First-principles data

| crystal | symmetry | system | functional | largest lasting moment of a d shell in the paramagnet [μB] | largest instantaneous moment of a d shell [μB] | mass enhancement of the quasiparticles |
|---|---|---|---|---|---|---|
| trigonal NiSe2 | P-3m1 | under biaxial strain of +2.4% in the (0001) plane, other dimensions fixed | PBEsol+DMFT | 0.084 | 1.087 | 1.160 |